Calculated properties

## CdMnPbF6 (P312), cell parameters taken from PbMnZnF6
DFT-PBEsol results
hole effective mass (harmonic mean over directions): 2.838 m_e
maximum local spin moment: 4.508 μB
magnetocrystalline anisotropy energy (MAE, easy axis positive): -0.019 meV atom⁻¹
MCA energy density (+ easy axis, − easy plane): -0.207 MJ/m³
atomic orbital magnetic moment (most magnetic element): 0.001 μB